Calculated properties

DFT-r2SCAN predicts that Ti3AsN [Cmcm] has a Bader volume averaged over Ti sites of 10.7 Å^3, a Bader volume averaged over As sites of 22.4 Å^3 and a Bader volume averaged over N sites of 11.8 Å^3.
r²SCAN+rVV10 with HSE06 band edges predicts that a tungsten-on-molybdenum antisite in W2MoSe6 [P-6m2] (Δμ at the growth limit of lowest defect ΔHf) has an E_f(q = 0, EF = E_VBM) of 0.01 eV.
r²SCAN+rVV10 gives Nb2PtSe2S4 [C2/m] a Pt 5d contribution to N(EF) in states per eV per Pt atom of 0.14, a Nb 4d contribution to N(EF) in states per eV per Nb atom of 0.29, a Se 4p contribution to N(EF) in states per eV per Se atom of 0.11 and a S 3p contribution to N(EF) in states per eV per S atom of 0.062.
DFT-HSE06 predicts that K3CuMg2F9 [C2/m] has a maximum absolute local magnetic moment on Cu (atomic-sphere integration) of 0.84 μ_B.
r²SCAN with HSE06 band edges gives lithium substituting for zinc in clinopyroxene zinc metasilicate (Wyckoff position 4e at (0, 0.77, 0.25)) (remark: further charges may be stable) a FWHM at 300 K of the luminescence from electron capture by a centre of charge 0 of 0.82 eV.
DFT-PBEsol predicts that HgZn5S6 [P3m1] has a directionally averaged hole effective mass (harmonic mean) of 0.492 m_e, a G_VRH of 29.78 GPa, a modulus of elasticity (Hill average) of 78.82 GPa, a stiffness matrix element C11 of 113.0 GPa and a stiffness matrix element C12 of 56.11 GPa.
r²SCAN+U predicts that Ba4Mo3O10 [C2/m] has a ΔHf of -2.66 eV atom⁻¹.
r²SCAN+rVV10 shifted to the HSE06 gap gives NaLaCdBr6 [P-31c] a direct absorption onset at α = 1 μm⁻¹ of 4.69 eV, a calculated offset of the absorption onset above the band gap of 0.10 eV, a direct absorption onset at α = 10 μm⁻¹ of 5.02 eV, a linear absorption coefficient (direct transitions, 589 nm) of 0.00 per μm and an ideal PCE at 0.5 μm absorber thickness (direct transitions only) of 0.0 %.
DFT-r2SCAN predicts that SrZn4Si2 [Cmmm] has a Sr 4d contribution to N(EF) in states per eV per Sr atom of 0.35, a Zn 3d contribution to N(EF) in states per eV per Zn atom of 0.008 and a Si 3p contribution to N(EF) in states per eV per Si atom of 0.21.
DFT-r2SCAN gives ScNi2B4 [Immm] a reflectance at 450 nm of 44 %, a reflectance at 550 nm of 50 %, a reflectance at 633 nm of 52 % and a reflectance at 650 nm of 54 %.
r²SCAN+rVV10 predicts that Ga3AsTeSe2 [Cm] (at 300 kelvin) has a 50% thermal conductivity accumulation frequency of 45 cm^-1 and a 90% thermal conductivity accumulation frequency of 89 cm^-1.
DFT-HSE06 predicts that SiNF [Pmn21] has a calculated minimum direct band gap of 6.86 eV and a calculated energy gap including spin-orbit interaction of 6.86 eV.